First-principles data

Task: estimate the r²SCAN+rVV10 result for KBrCl6 in C2/m.
Answer: hole mass (at 11° from [101]) 1.7 m_e, hole mass (along b) 2.0 m_e and hole mass (at 9° from [10−1]) 3.0 m_e

Q: What does DFT-r2SCAN give for In3SiCN3 in Pm?
A: The density is 6.343 g/cm³, the mean distance to the nearest neighbour is 1.971 Å, the lattice constant a is 5.561 Å, the lattice constant b is 3.368 Å, the lattice constant c is 5.962 Å and the β of the conventional cell is 90.58 °.

Q: What does DFT-r2SCAN give for CaLa2Ga2 intermetallic in P4/mbm?
A: The site moments (Ca) is 0.10 μB and the site moments (La) is 0.12 μB.

Q: What does DFT-r2SCAN give for Cu3Zn(OH)6Cl2 in R-3m?
A: The shear modulus is 25.1 GPa, the Young's modulus is 67.6 GPa, the Poisson ratio is 0.35, the density is 3.77 g/cm³, the hydrostatic bulk modulus is 73.6 GPa and the universal anisotropy index is 1.5.

Q: What does r²SCAN+rVV10 give for strontium yttrium gold telluride (SrYAuTe3) in P21/m?
A: The hole mass (along b) is 0.16 m_e, the hole mass (at 9° from the normal to the bc plane) is 1.0 m_e and the hole mass (at 9° from c) is 2.1 m_e.

Task: estimate the DFT-r2SCAN result for magnesium cobalt oxide (MgCo2O4) in Fd-3m (temperature: 300).
Answer: lattice thermal conductivity in its best direction at 300 K by the Boltzmann equation in r2SCAN 64.16 W/(m K), mean lattice thermal conductivity with one isotope of each element at 300 K by the Boltzmann equation in r2SCAN 64.92 W/(m K), share of the heat-carrying phonons' scattering that is by four-phonon collisions at 300 K by the Boltzmann equation in r2SCAN 2.2 %, free path beyond which half of the heat is carried at 300 K by the Boltzmann equation in r2SCAN 196.5 nm, lattice thermal conductivity along a at 300 K by the Boltzmann equation in r2SCAN 64.16 W/(m K) and lattice thermal conductivity along b at 300 K by the Boltzmann equation in r2SCAN 64.16 W/(m K)

Q: What does DFT-HSE06 give for a (010)-oriented surface of TiAl intermetallic in Pmma (17.4 Å film)?
A: The density of states within about 0.2 eV of the Fermi level is 0.573 states/eV per atom.

Task: estimate the MACE-MPA-0 (machine-learned potential) result for GdSnO in P4/nmm.
Answer: volume 21.4 Å³/atom

Task: estimate the DFT-r2SCAN result for AgAuZnAl intermetallic in F-43m.
Answer: mean Bader basin volume (Ag) 18.3 Å³, mean Bader basin volume (Au) 24.1 Å³, mean Bader basin volume (Zn) 12.0 Å³ and mean Bader basin volume (Al) 8.4 Å³

Task: estimate the rVV10 result for an atomically thin sheet of Mo3Re2S7Te3 in Cm (2 layers).
Answer: cleavage energy 0.51 J/m2

Q: What does DFT-r2SCAN give for titanium palladium nitride (Ti6PdN) in P-1?
A: The reflectance (450 nm) is 52 %, the reflectance (550 nm) is 54 %, the reflectance (633 nm) is 57 % and the reflectance (650 nm) is 57 %.

Task: estimate the r²SCAN+rVV10 result for 3R-TaS2.
Answer: elastic constant (C11) 213 GPa, elastic constant (C12) 66.2 GPa, elastic constant (C13) 7.3 GPa, elastic constant (C33) 46.9 GPa, elastic constant (C44) 11.5 GPa and elastic constant (C14) 2.8 GPa

Q: What does MACE-MPA-0+D3(BJ) (machine-learned potential) give for calcium zirconium oxide (CaZrO3) in Cmcm?
A: The highest zone-centre vibration of the computed cell is 770.6 cm⁻¹.

Q: What does HLE16 give for calcium vanadium oxide (Ca2VO3) in Immm (+1.6% uniaxial strain along [010])?
A: The net moment is 0.00 μB/atom.

Task: estimate the DFT-r2SCAN result for beryllium zinc sulfide (BeZn3S4) in P-43m (remark: doubtful: two programs disagree under PBEsol).
Answer: lowest optical phonon at the zone centre (negative if imaginary) 97.16 cm⁻¹

Task: estimate the r²SCAN+rVV10 with HSE06 band edges result for the SrSe(100)/cubic SrZrO3(100) interface.
Answer: valence offset (film less substrate) 1.49 eV and conduction offset (film less substrate) -0.419 eV

Task: estimate the DFT-r2SCAN result for CaAu8Zn4 intermetallic in I4/mmm (remark: metallic, and in good metals electrons carry most of the heat).
Answer: bulk over shear modulus 4.96, longitudinal sound speed 3.24 km/s, transverse sound speed 1.29 km/s, mean sound speed 1.46 km/s, Debye temperature 168 K and minimum lattice thermal conductivity 0.48 W/(m K)

Task: estimate the DFT-r2SCAN result for Mg5Pd2In4 intermetallic in P21/c.
Answer: net moment 0.00 μB/atom

Q: What does DFT-r2SCAN give for Gd6IrO12 in R-3?
A: The elastic constant (C11) is 236 GPa, the elastic constant (C12) is 117 GPa, the elastic constant (C13) is 96.7 GPa, the elastic constant (C33) is 239 GPa, the elastic constant (C44) is 71.0 GPa and the elastic constant (C14) is -2.1 GPa.

Task: estimate the a dielectric-dependent hybrid with spin–orbit coupling result for KTa0.25Sb0.75O3/KTa0.5Sb0.5O3 on KTa0.75Sb0.25O3(001).
Answer: hole barrier from the first layer into the second 0.0694 eV, theoretical first layer's gap 3.03 eV and theoretical second layer's gap 5.00 eV

Task: estimate the DFT-r2SCAN result for nickel rhodium germanide (Ni15RhGe4) in P4/mmm.
Answer: mean Bader basin volume (Ni) 10.6 Å³, mean Bader basin volume (Rh) 14.2 Å³ and mean Bader basin volume (Ge) 12.4 Å³

Q: What does r²SCAN+U give for yttrium zinc chromium oxide (Y2ZnCrO6) in P-1?
A: The shear modulus is 54.8 GPa, the Young's modulus is 148 GPa, the Poisson ratio is 0.35, the density is 5.81 g/cm³, the hydrostatic bulk modulus is 160 GPa and the universal anisotropy index is 1.9.

Q: What does r²SCAN with spin–orbit coupling give for holes in Sr2WN3 in P-1 (remark: The undoped crystal's own electrons and holes change the coefficient by 10 μV/K or more up to 10¹⁹ per cm³ at 900 K, and the second set's often at heavier doping and lower temperature too. Those values, of which some even have their sign reversed, hang on the gap, and on giving electrons and holes the same relaxation time. r2SCAN usually makes a gap too narrow. HSE06 gives these bands a gap of 1.71 eV)?
A: The Seebeck coefficient at 300 K (doping 1e+18 per cm³) is 728 μV/K, the Seebeck coefficient at 300 K (doping 1e+19 per cm³) is 529 μV/K, the Seebeck coefficient at 300 K (doping 1e+20 per cm³) is 332 μV/K and the Seebeck coefficient at 300 K (doping 1e+21 per cm³) is 138 μV/K.

Q: What does DFT-r2SCAN give for NiAuIn2 in R3m?
A: The lowest optical phonon at the zone centre (negative if imaginary) is 52.09 cm⁻¹.

Q: What does DFT-r2SCAN give for Ca8In2Sn intermetallic in C2/m?
A: The states at the Fermi level per eV per atom of its element (Ca 3d) is 0.35, the states at the Fermi level per eV per atom of its element (In 5s) is 0.012, the states at the Fermi level per eV per atom of its element (In 5p) is 0.14, the states at the Fermi level per eV per atom of its element (Sn 5s) is 0.013 and the states at the Fermi level per eV per atom of its element (Sn 5p) is 0.091.

Task: estimate the DFT-r2SCAN result for the random-alloy phase of Ir0.746Rh0.254 in Fm-3m.
Answer: volume 14.1 Å³/atom

Q: What does DFT-HSE06 give for RbCrUO6(OH)·H2O in P21/c?
A: The theoretical least direct gap is 3.85 eV, the theoretical band gap with spin-orbit coupling is 3.75 eV and the theoretical least direct gap with spin-orbit coupling is 3.75 eV.

Q: What does revPBE0 give for ordered Mg0.5Cd0.5S0.5Te0.5 in Pmm2?
A: The theoretical smallest direct gap is 2.677 eV.

Q: What does DFT-HSE06 give for Y on Ca's site next to interstitial H in CaF2 in Fm-3m (remark: the host may rearrange around Y_Ca–H_i(-1))?
A: The transition level above valence band (0/-1) is 8.97 eV and the transition level below conduction band (0/-1) is 0.48 eV.

Q: What does DFT-r2SCAN give for zirconium gallium selenide (Zr5Ga2Se2) in Cmce?
A: The nearest neighbours (Ga–Ga) is 2.59 Å, the nearest neighbours (Zr–Se) is 2.76 Å and the nearest neighbours (Zr–Ga) is 2.80 Å.

Task: estimate the HISS result for Ga2NSb in Pmc21 (+2.4% uniaxial strain along [100]).
Answer: volume 18.5 Å³/atom

Task: estimate the r²SCAN+rVV10 result for the Sb11S18(10-1) surface in P1.
Answer: surface energy 0.25 J/m2